DFT results

1. orthorhombic FeCo₂Ni₅ (space group Cmmm, No. 65): HISS calculated electronic band gap 0.00 eV
2. orthorhombic Sr₂OIF (space group Cmme, No. 67): r²SCAN+rVV10 elastic shear modulus 16.2 GPa, elastic modulus 41.7 GPa, lateral contraction ratio ν 0.29, density 4.62 g/cc, bulk modulus 31.3 GPa, universal elastic anisotropy (A_U) 1.9
3. tetragonal CoPt₄Zn (space group P4/mmm, No. 123): r2SCAN elastic shear modulus 84.4 GPa, elastic modulus 226 GPa, lateral contraction ratio ν 0.34, density 17.6 g/cc, bulk modulus 232 GPa, universal elastic anisotropy (A_U) 0.65
4. (10-10) hexagonal Ti₃Co₂Ga₃ surface (space group P-62m, No. 189), 22.8 Å film: HSE06 work function Φ 4.08 eV